tetragonal Hf2Ag in I4/mmm | isotropic Eliashberg theory in r²SCAN | superconducting transition temperature from isotropic Eliashberg theory 0.0 K
C15 RbBi2 | optB88-vdW (remark: doubtful) | density of states within about 0.2 eV of the Fermi energy 0.329 states/eV per atom
orthorhombic HfBeSb in Cmcm | the learned potential PET-MAD, at its own relaxed structure and not DFT's | equilibrium volume predicted by a machine-learned interatomic potential 17.65 Å3/atom | formation energy from a machine learning potential at its own optimized geometries -0.347 eV atom⁻¹ | formation energy with respect to competing phases, with relaxations and energies from the same ML interatomic potential 117 meV per atom
monoclinic BiSbO3 in P2_1/m | derived from perturbation theory for the dielectric response (r²SCAN) | difference between the in-plane principal refractive indices 0.168